Computed values

Task: estimate the DFT (r2SCAN) result for Al4Ta2Y in I4/mmm.
Answer: unscreened plasma energy of free electrons 3.94 eV, least unscreened plasma energy over polarisations 3.74 eV, lowest plasmon 17.33 eV, sunlight absorbed by an opaque piece 46 %, daylight through a 10 nm film 22 % and width of hyperbolic range 0.00 eV